Compound & Symmetry & Functional & Result \\
\hline
BaLa2O4 & Cmcm & DFT-r2SCAN & unit cell volume 513.7 Å³; number of formula units Z 4 \\
Mn2FeRuO6 & R-3 & r²SCAN+U & unit cell volume (hexagonal axes, Z = 6) 643.8 Å³; volume per atom 10.73 Å³ \\
Cu3Ag & P63/mmc & DFT-r2SCAN & cell volume 103.9 Å³; number of formula units Z 2 \\
PbO & P4/nmm & rev-vdW-DF2 & cell volume V 75.33 Å³; number of atoms in the cell 4 \\
BiMnVO5 & P-1 & r²SCAN+U & volume of the conventional unit cell (16 atoms) 226.1 Å³ \\
MgZrNi2In & Cmmm & DFT-PBEsol & volume of the conventional unit cell 329.0 Å³; number of atoms in the cell 20; volume per atom 16.45 Å³ \\
NaHgF3 & R3c & DFT-r2SCAN & volume of the unit cell (hexagonal axes, 30 atoms) 441.0 Å³ \\
LaIrBiO6 & P-31c & DFT-PBEsol & unit cell volume 262.7 Å³; number of atoms in the cell 18; volume per atom 14.60 Å³ \\